{"compound": "Cd3Zn4Se7", "space_group": "No. 160", "method": "PBEsol", "cell volume V (hexagonal axes) [Å³]": 1039, "number of formula units Z": 3}
{"compound": "MgCo6Si4Ge2", "space_group": "No. 156", "method": "PBEsol", "cell volume V (Z = 1) [Å³]": 155.0}
{"compound": "Mg2AgH5", "space_group": "Cmcm", "method": "vdW-DF2", "cell volume V [Å³]": 369.1, "number of formula units Z": 4}
{"compound": "Ag2CuGa2", "space_group": "No. 12", "method": "SOGGA", "cell volume V (Z = 2) [Å³]": 150.0, "volume per atom [Å³]": 15.00}